DFT results

When monoclinic Sc5InN6 (space group #12) is calculated with PET-MAD-S 1.6+D3(BJ) (machine-learned potential), the unit cell volume (24 atoms) is 272.7 Å³.